Na4CuHgO3 (P4/mmm) by r²SCAN => magnetization M 0.00 μ_B/atom
lithium ruthenate (C2/c), ordering with C2 symmetry, 56% of pairs unlike by SOGGA11 => magnetization M 0.19 μ_B/atom
In2IrO6 (Pnnm) by r²SCAN => magnetization M 0.00 μ_B/atom
NiFeCaSi2 (I-4m2) by r²SCAN => magnetization M 0.00 μ_B/atom
VAg8 (I4/mmm), on the lattice of VPt8 by r²SCAN => magnetization M 0.38 μ_B/atom
AuAcO2 (R-3m) by r²SCANh => magnetization M 0.00 μ_B/atom
GaCo2Mg2 (Immm) by r²SCAN => magnetization M 0.00 μ_B/atom
Al5GaFe4 (P4/mmm), AFM, alternating (110) planes by HSE06 => magnetization M 0.00 μ_B/atom
RuCo2Sc4 (R-3m) by r²SCAN => magnetization M 0.00 μ_B/atom
RuZrP2 (C2/m) by r²SCAN+rVV10 => magnetization M 0.00 μ_B/atom
CsCl-type CoTi by r²SCAN => magnetization M 0.45 μ_B/atom
Pd5Fe2 (C2/c) by r²SCAN => magnetization M 1.18 μ_B/atom
Al3GdCaO7 (P2_1) by r²SCAN => magnetization M 0.58 μ_B/atom
PuInAcO6 (P-31c) by r²SCAN => magnetization M 0.22 μ_B/atom
Be2PoTe (Pna2_1) by HSE06+D3 => magnetization M 0.00 μ_B/atom
Ba2GeTe2Se2 (P2_1/m) by r²SCAN+rVV10 => magnetization M 0.00 μ_B/atom
Co5CuO8 (R-3m) by r²SCAN+U => magnetization M 0.00 μ_B/atom
PtCo3Fe (P2_1/m), +1.5% biaxial (001) strain at constant perpendicular cell length by HSE06 => magnetization M 1.93 μ_B/atom
hexagonal gadolinium oxide, ε_biax = -3.6% in the (10-10) plane by r²SCAN => magnetization M 2.80 μ_B/atom
MnCr2O8 (P-3) by r²SCAN+U+rVV10 => magnetization M 0.27 μ_B/atom
PbRhPuO6 (P-31c) by r²SCAN => magnetization M 0.00 μ_B/atom
GaMn12Y2Ge11 (P6mm) by r²SCAN => magnetization M 0.03 μ_B/atom
cobalt chromate (Pnma) by r²SCAN+U => magnetization M 0.00 μ_B/atom
VSi2O6 (C2/c), (001) face, thickness t = 7.5 Å by r²SCAN+rVV10 => magnetization M 0.11 μ_B/atom
Ba2O5S (C2/m) by r²SCAN0 => magnetization M 0.00 μ_B/atom
CrEuF6 (Fm-3m) by r²SCAN+U => magnetization M 1.12 μ_B/atom
Sc4Si2N (I4/mmm) by r²SCAN => magnetization M 0.10 μ_B/atom
MnSeTe (P3m1) by HSE06 => magnetization M 1.02 μ_B/atom
Mn4Li2NaN3S (P4mm) by r²SCAN => magnetization M 0.00 μ_B/atom
Ba4Sr3 (P6/mmm) by r²SCAN => magnetization M 0.12 μ_B/atom
EuInBr3 (Cmcm) by r²SCAN+rVV10 => magnetization M 1.40 μ_B/atom
barium orthogermanate (Pnma) by r²SCANh => magnetization M 0.00 μ_B/atom